At the r2SCAN level, VW$_{6}$Mo$_{5}$ in #71 shows a calculated band gap with spin-orbit coupling of 0.00 eV.